Simulation summary

formula, space group, theory, result
Li2Mo3N6Zn2, P3m1, GGA-PBEsol, magnetic moment 0.00 μB per formula unit
La3S7Ta, P63, r²SCAN, magnetic moment per formula unit 0.00 μB
B2Fe3, Immm, GGA-PBEsol, total spin moment per formula unit 5.07 μB
Be7Cd16O24Zn, Pm, r2SCANh, magnetic moment per formula unit 0.00 μB